{"compound": "Nb3IBr7", "space_group": "No. 156", "method": "r²SCAN+rVV10", "energy above hull [meV/atom]": 10, "cohesive energy [eV/atom]": 3.98, "density [g/cm³]": 5.25, "formation energy with spin-orbit coupling [eV/atom]": -1.050}
{"compound": "Al(C4O4)(OH)·3H2O", "space_group": "No. 2", "method": "r²SCAN+rVV10", "energy above hull [meV/atom]": 132, "cohesive energy [eV/atom]": 4.86, "density [g/cm³]": 1.93}
{"compound": "ScGaO3", "space_group": "R-3", "method": "r2SCAN", "energy above hull [meV/atom]": 56, "cohesive energy [eV/atom]": 5.99, "density [g/cm³]": 5.08}
{"compound": "Li4Sr3Ge2N6", "space_group": "No. 12", "method": "r2SCAN", "energy above hull [meV/atom]": 0.0, "cohesive energy [eV/atom]": 3.94, "density [g/cm³]": 4.46}
{"compound": "MgCdGe2O6", "space_group": "C2/c", "method": "r2SCAN", "energy above hull [meV/atom]": 30, "cohesive energy [eV/atom]": 4.73, "density [g/cm³]": 5.23}
{"compound": "FeB2O4", "space_group": "No. 2", "method": "r²SCAN+U", "energy above hull [meV/atom]": 17, "density [g/cm³]": 4.14}
{"compound": "CsTiW2O8", "space_group": "No. 12", "method": "r²SCAN+U", "energy above hull [meV/atom]": 70, "density [g/cm³]": 4.79}
{"compound": "Cu2GaAsSe4", "space_group": "No. 121", "method": "r2SCAN", "energy above hull [meV/atom]": 114, "cohesive energy [eV/atom]": 3.21, "density [g/cm³]": 5.29}
{"compound": "HfVIrAl", "space_group": "No. 216", "method": "r2SCAN", "energy above hull [meV/atom]": 0.0, "cohesive energy [eV/atom]": 6.28, "density [g/cm³]": 11.75, "formation energy with spin-orbit coupling [eV/atom]": -0.844}
{"compound": "BiCuOS", "space_group": "No. 129", "method": "r2SCAN", "energy above hull [meV/atom]": 0.0, "cohesive energy [eV/atom]": 3.76, "density [g/cm³]": 8.29, "formation energy with spin-orbit coupling [eV/atom]": -0.652}
{"compound": "KHTeOF4", "space_group": "P21", "method": "r2SCAN", "energy above hull [meV/atom]": 0.0, "cohesive energy [eV/atom]": 3.66, "density [g/cm³]": 3.50, "formation energy with spin-orbit coupling [eV/atom]": -2.176}
{"compound": "C12H16N2O6S2", "space_group": "No. 14", "method": "r²SCAN+rVV10", "energy above hull [meV/atom]": 160, "cohesive energy [eV/atom]": 4.70, "density [g/cm³]": 1.56}
{"compound": "Tl6Br3ClF2", "space_group": "C2/m", "method": "r²SCAN+rVV10", "energy above hull [meV/atom]": 63, "cohesive energy [eV/atom]": 3.05, "density [g/cm³]": 7.29, "formation energy with spin-orbit coupling [eV/atom]": -1.160}
{"compound": "Th2TaVN6", "space_group": "P21/c", "method": "r2SCAN", "energy above hull [meV/atom]": 47, "cohesive energy [eV/atom]": 6.88, "density [g/cm³]": 10.49, "formation energy with spin-orbit coupling [eV/atom]": -1.554}
{"compound": "Cd3BeSe4", "space_group": "No. 215", "method": "r²SCAN+rVV10", "energy above hull [meV/atom]": 37, "cohesive energy [eV/atom]": 3.08, "density [g/cm³]": 5.48}
{"compound": "alpha-RuP4", "space_group": "P21/c", "lab value": "density = 4.86 g/cm³ (r (CdP4 type), 298 K, X-ray density)", "method": "r2SCAN", "energy above hull [meV/atom]": 17, "cohesive energy [eV/atom]": 4.48, "density [g/cm³]": 4.82}